Computed values

Calculations on HfPdAuAl [F-43m] with HISS (remark: without LO-TO splitting) yield a top optical phonon of 221 cm-1.
With r²SCAN, we obtain for triclinic RhFeCa2O6 [P-1, triclinic] a magnetisation of 0.21 T and a spin polarisation at Fermi level of -99 %.